vacancy-ordered double perovskite ZrTl2Cl6 (space group Fm-3m, No. 225)
functional: r²SCAN+rVV10
atomic volume: 27.1 A^3/atom

ScYSe3 (space group Pnma, No. 62)
functional: r2SCAN
atomic volume: 24.3 A^3/atom

In2Ga2Te5Se (space group P1, No. 1)
functional: PBEsol
direction-averaged hole mass mh (harmonic mean): 0.147 m0

IrRhBaO6 (space group P312, No. 149), at T = 600 K
functional: r2SCAN
50% thermal conductivity accumulation frequency at 100 nm grain size: 65 cm^-1
90% thermal conductivity accumulation frequency at 100 nm grain size: 269 cm^-1

BiAg5Se5 (space group C2/m, No. 12)
functional: r2SCAN
shear modulus G: 18.8 GPa
E: 49.7 GPa
Poisson's ratio: 0.32
calculated density: 7.37 g/cm3
bulk modulus: 43.9 GPa
elastic anisotropy index Aᵁ: 1.8

PdPt5Ta4 (space group P4/mmm, No. 123), uniaxial strain ∥ [100]: +4.5%
functional: MS-PBEl
electronic density of states near the Fermi level (within about 0.2 eV): 0.750 states/eV per atom

In3Cu2Ti3 (space group P-62m, No. 189)
functional: r2SCAN
heat of formation: -0.19 eV per atom

SnAl4Y (space group F-43m, No. 216)
functional: r2SCAN
nearest-neighbour spacing d(Al–Al): 2.76 Å
nearest-neighbour Al–Sn distance: 3.24 Å
nearest-neighbour Y–Al distance: 3.24 Å

Al3GaAs4 (space group P-43m, No. 215)
functional: r2SCAN
n(Ga 4s) per atom summed over filled states: 1.1
occupied Ga 4s band center relative to the valence band maximum: -6.67 eV
n(Ga 4p) per atom summed over filled states: 1.8
n(Al 3p) per atom summed over filled states: 1.7
n(As 4s) per atom summed over filled states: 1.4
occupied As 4s band center relative to the valence band maximum: -10.78 eV

Ni3Co3Fe (space group I4mm, No. 107)
functional: r²SCAN with spin-orbit coupling, self-consistent
MAE per unit volume K in r2SCAN with self-consistent spin-orbit coupling: -0.48 MJ/m³
self-consistent r2SCAN magnetic anisotropy energy per magnetic atom: -0.032 meV

Sr2LaTaO6 (space group P21/c)
functional: r2SCAN
static dielectric constant: 32.2
measured: Sr(La0.5Ta0.5)O3 (alloy, P21/c): static permittivity = 27.1 (ceramic, at 8.4 GHz)

ZrCl4 (space group P2/c), holes
functional: HSE06 + SOC
peak relaxation-time-normalized power factor at 300 K: 15 ×10¹⁰ W/(m K² s)
peak relaxation-time-normalized power factor at 600 K: 22 ×10¹⁰ W/(m K² s)
peak relaxation-time-normalized power factor at 900 K: 24 ×10¹⁰ W/(m K² s)

InAgTeSe (space group Cc, No. 9)
functional: HSE06 + SOC
S_undoped(600 K) with DOS scattering: -688 μV K⁻¹
S_undoped(900 K) with DOS scattering: -455 μV K⁻¹

Sr5Al5Si (space group P-6m2)
functional: r2SCAN
elastic stiffness constant C11: 70.7 GPa
elastic stiffness constant C12: 23.7 GPa
elastic stiffness constant C13: 22.9 GPa
elastic stiffness constant C33: 75.7 GPa
elastic stiffness constant C44: 22.0 GPa

VBa2O4 (space group I4/mmm, No. 139)
functional: r2SCAN
atomic volume: 15.2 A^3/atom

InSc4YN6 (space group P3m1, No. 156), Zr_Sc (site 3 of 4), 1/12 substitution
functional: r2SCAN
cell length a: 3.258 Å
unit-cell parameter c: 15.85 Å
mean dopant–neighbour distance over the 6 closest atoms: 2.260 Å
change in cell volume per atom: 0.186 %